1. monoclinic VTa2TiC4 (space group No. 10): r²SCAN with spin–orbit coupling orbital moments (spins along b, V) 0.002 μB, orbital moments (spins along [0.07 0 1], V) 0.001 μB
2. NbVNi3 (space group Cmcm): r²SCAN with spin–orbit coupling orbital moments (spins along b, V) -0.003 μB, orbital moments (spins along c, V) 0.000 μB
3. MnCoB (space group Pnma): r²SCAN with spin–orbit coupling orbital moments (spins along b, Co) 0.050 μB, orbital moments (spins along a, Co) 0.050 μB
4. Fe2CoAl (space group F-43m): r²SCAN with spin–orbit coupling orbital moments (spins along a, Co) 0.069 μB, orbital moments (spins along a, Al) 0.002 μB
5. rhombohedral In4MnCuS8 (space group No. 160): r²SCAN with spin–orbit coupling orbital moments (spins along c, Cu) 0.019 μB, orbital moments (spins along a, Cu) 0.023 μB
6. hexagonal GaCoSc (space group No. 194): r²SCAN with spin–orbit coupling orbital moments (spins along c, Sc) -0.002 μB, orbital moments (spins along c, Co) 0.074 μB, orbital moments (spins along [120], Co) 0.076 μB
7. rhombohedral Al4Ir2Fe (space group No. 166): r²SCAN with spin–orbit coupling orbital moments (spins along c, Fe) 0.097 μB, orbital moments (spins along c, Ir) 0.020 μB, orbital moments (spins along a, Fe) 0.078 μB
8. MoFeSb (space group F-43m): r²SCAN with spin–orbit coupling orbital moments (spins along a, Mo) -0.025 μB, orbital moments (spins along a, Fe) 0.006 μB